First-principles data

MS1 gives HgNi2Sc3 (P4/mmm, tetragonal) a unit cell volume of 105.5 Å³ and a number of formula units Z of 1.

PET-MAD-S 1.6 (machine-learned potential) gives In5N2Sb3 (Cm, monoclinic) a volume of the unit cell of 507.8 Å³, a number of formula units Z of 2 and a volume per atom of 25.39 Å³.

PET-OMATPES (a learned potential that was trained on r²SCAN), at its own relaxed structure and not DFT's predicts that half-Heusler HfNiSn (F-43m) has a cell volume V (12 atoms) of 223.8 Å³ and a volume per atom of 18.65 Å³.

r2SCAN meta-GGA gives Cd2V3HfC2 (P3m1, trigonal) a conventional cell volume of 114.6 Å³ and a number of atoms in the cell of 8.

PET-OMAD-S (machine-learned potential) gives CaInAs (P-62m) a cell volume V (9 atoms) of 220.8 Å³ and a volume per atom of 24.53 Å³.

r2SCAN meta-GGA gives MgH2 (R3, rhombohedral) a unit cell volume (hexagonal axes) of 294.8 Å³ and a number of atoms in the cell of 27.

r2SCAN meta-GGA predicts that WTaLiO6 (C2/m, monoclinic) has a unit cell volume of 415.8 Å³ and a number of formula units Z of 4.

GGA-PBE predicts that MoVN2 (P-6m2) has a cell volume V (Z = 1) of 37.89 Å³.

PET-OMat-S (machine-learned potential) predicts that TaB2 (P6_3/mmc, hexagonal) has a unit cell volume of 118.1 Å³, a number of atoms in the cell of 12 and a volume per atom of 9.844 Å³.

GGA-PBEsol predicts that fluorite TiO2 has a volume of the unit cell (Z = 4) of 109.3 Å³ and a volume per atom of 9.106 Å³.

r²SCAN+D3(BJ) predicts that PtN2O2 (R-3m) has a unit-cell volume (hexagonal axes, Z = 3) of 203.7 Å³ and a volume per atom of 13.58 Å³.

optB86b-vdW gives Rh2Sb (Fm-3m, cubic) a cell volume V of 216.5 Å³ and a number of atoms in the cell of 12.

r2SCAN meta-GGA gives OsSbO4 (P2_1/m, monoclinic) a cell volume (12 atoms) of 155.6 Å³.

r2SCAN meta-GGA gives BaNiSi3 (I4mm) a volume of the unit cell (10 atoms) of 185.0 Å³.

r2SCAN meta-GGA predicts that Fe6Ti5Hf (Cmmm, orthorhombic) has a unit-cell volume (24 atoms) of 314.9 Å³ and a volume per atom of 13.12 Å³.

r²SCAN+rVV10 predicts that Al2CoMg (P2_1/c, monoclinic) has a unit cell volume of 237.0 Å³ and a number of atoms in the cell of 16.